At the rVV10 level, NpP (neptunium phosphide) (Pm-3m) shows a unit cell volume (Z = 1) of 40.31 Å³.

At the r2SCAN+rVV10 level, Sc2SnTe (I41/amd) shows a volume of the unit cell (16 atoms) of 405.1 Å³ and a volume per atom of 25.32 Å³.

According to SevenNet-0 (machine-learned potential), ZrTi3C2S2 (P3m1) has a unit-cell volume (8 atoms) of 106.3 Å³ and a volume per atom of 13.29 Å³.

According to r²SCAN, BiCd2AlO6 (R3) has a unit cell volume (hexagonal axes) of 372.6 Å³ and a number of atoms in the cell of 30.

At the PET-OMat-S (machine-learned potential) level, Sc2Zr3Ni2 (C2/m) shows a cell volume V of 277.1 Å³ and a number of atoms in the cell of 14.

At the LDA level, Ti2Al (P63/mmc) shows a cell volume V of 93.40 Å³ and a number of formula units Z of 2.

At the MACE-MPA-0 (machine-learned potential) level, TiNb6Al (Amm2) shows a unit cell volume (Z = 2) of 285.3 Å³ and a volume per atom of 17.83 Å³.

According to r²SCAN, delafossite-type NdCuO2 has a unit cell volume (hexagonal axes, 12 atoms) of 206.8 Å³.

At the r²SCAN level, MnPd5 (Cmmm) shows a volume of the unit cell (12 atoms) of 178.6 Å³.

According to HSE06, Pb3SrTa2O9 (P-3m1) has a unit cell volume of 236.0 Å³ and a number of formula units Z of 1.

At the PBE level, Cd3HgTe4 (R3m) shows a conventional cell volume (hexagonal axes) of 873.7 Å³ and a number of formula units Z of 3.

According to r2SCAN+rVV10, Li7NBr4 (Immm) has a unit cell volume (24 atoms) of 439.4 Å³.

At the mBEEF level, Al4NP2As (Pmm2) shows a cell volume (Z = 1) of 142.6 Å³.

At the PBE level, Pd (palladium) shows a cell volume V (4 atoms) of 60.82 Å³ and a volume per atom of 15.21 Å³.

According to PET-MAD-S 1.6+D3(BJ) (machine-learned potential), AsSbSe2Te (P2/m) has a unit cell volume (10 atoms) of 265.8 Å³.

According to PBEsol, VW3C4 (P63/mmc) has a volume of the conventional unit cell of 157.9 Å³, a number of formula units Z of 2 and a volume per atom of 9.870 Å³.

At the HSE06 level, CsRbH2BrCl3 (C2) shows a volume of the unit cell (16 atoms) of 492.6 Å³.

According to PET-OMat-S (machine-learned potential), Ag6SnSb (Pmm2) has a unit cell volume of 157.0 Å³ and a number of atoms in the cell of 8.

According to r2SCAN+rVV10, CaSeO3 (P21/c) has a volume of the unit cell (20 atoms) of 324.2 Å³.

At the PBE level, NdCo4B (P6/mmm) shows a conventional cell volume of 153.7 Å³ and a number of atoms in the cell of 12.

According to rev-vdW-DF2, Al2Ga3N3P2 (R3m) has a unit cell volume (hexagonal axes) of 443.8 Å³ and a number of atoms in the cell of 30.

At the PBE level, Ru (elemental ruthenium) (Im-3m) shows a unit cell volume (2 atoms) of 28.45 Å³.

According to PET-OMat-S+D3(BJ) (machine-learned potential), Rb2GeBr2I2 (I4/mmm) has a cell volume V (14 atoms) of 547.5 Å³.

According to OFR2, Y4MgZn (P4/mmm) has a conventional cell volume of 162.9 Å³ and a number of atoms in the cell of 6.

At the LDA level, ScAuAg (P4/mmm) shows a cell volume (Z = 2) of 104.1 Å³.

According to PBEsol, HfVF6 (Fm-3m) has a conventional cell volume (Z = 4) of 527.5 Å³.

At the r²SCAN level, Ga5Ge2 (Aea2) shows a unit cell volume of 1330 Å³ and a number of atoms in the cell of 56.

According to OFR2, B1 aluminium antimonide has a unit cell volume (Z = 4) of 185.0 Å³ and a volume per atom of 23.13 Å³.

According to r²SCAN, Ni5Ga4As2 (Immm) has a volume of the unit cell of 330.0 Å³, a number of atoms in the cell of 22 and a volume per atom of 15.00 Å³.

At the r²SCAN level, FeCoB2 (Pmc21) shows a cell volume V (8 atoms) of 62.24 Å³ and a volume per atom of 7.780 Å³.

At the MACE-MPA-0 (machine-learned potential) level, Fe2CoNi2 (I4/mmm) shows a unit cell volume (Z = 2) of 114.6 Å³.

At the rev-vdW-DF2 level, AgCuAl2Se4 (I-4) shows a unit cell volume (Z = 2) of 377.6 Å³.